{"compound": "Fe3GaAl2", "space_group": "P4/mmm", "method": "PET-OMat-S (machine-learned potential)", "formation energy [eV per atom]": -0.23}
{"compound": "BiGeF₇", "space_group": "#4", "method": "DFT-r2SCAN", "quadrupole coupling size (Ge) [MHz]": 3.67, "highest NQR line (Ge) [MHz]": 0.597}
{"compound": "MgBaHF₃", "space_group": "#63", "method": "DFT-r2SCAN", "electron effective mass [electron masses]": 1.10}
{"compound": "wurtzite aluminum phosphide", "space_group": "#186", "method": "DFT-PBEsol", "lowest optical phonon at the zone centre (negative if imaginary) [cm⁻¹]": 97.85, "mean lattice thermal conductivity at 300 K [W/(m K)]": 74.07, "lattice thermal conductivity across the c axis at 300 K [W/(m K)]": 74.72, "lattice thermal conductivity along the c axis at 300 K [W/(m K)]": 72.78, "mean lattice thermal conductivity at 300 K with a single isotope of each element [W/(m K)]": 74.07, "measured": "AlP (cubic, F-43m): thermal conductivity 92 W/(m K); AlP (sphalerite, F-43m): thermal conductivity 92 W/(m K) (300 K); AlP (zincblende, F-43m): thermal conductivity 0.9 W/(cm K)"}
{"compound": "ZnPd₃", "space_group": "#139", "method": "DFT-r2SCAN", "resistivity times mean free path along worst axis [×10⁻¹⁶ Ω m²]": 20.1}
{"compound": "ordered EuRh₂As₀.₅P₁.₅", "space_group": "#38", "method": "DFT-HSE06", "remark": "doubtful: the cell isn't fully relaxed", "volume [Å³ per atom]": 16.5}
{"compound": "AuMn₂I₈", "space_group": "#12", "method": "DFT-HSE06", "theoretical gap of one spin [eV]": 1.47}
{"compound": "MnTi₃C₂As₂", "space_group": "#156", "method": "DFT-r2SCAN", "colour CIELAB (L*)": 74, "colour CIELAB (a*)": 2, "colour CIELAB (b*)": 3, "colour CIELAB (C*)": 3}